Calculated properties

| Crystal | Symmetry | Theory | Formation enthalpy [eV/atom] | observed |
|---|---|---|---|---|
| aragonite (CaCO3) | - | r2SCAN+D4 | -2.46 | formation enthalpy -1207.1 kJ/mol, or -2.5022 eV/atom (aragonite) |
| rhodium palladium antimonide RhPd2Sb6 | No. 162 | r2SCAN | -0.32 | - |